First-principles data

crystal, symmetry, method, unit cell volume [Å³], number of atoms in the cell
F3 Ga1 H9 N3, P21/c, r2SCAN+rVV10, 489.0, 64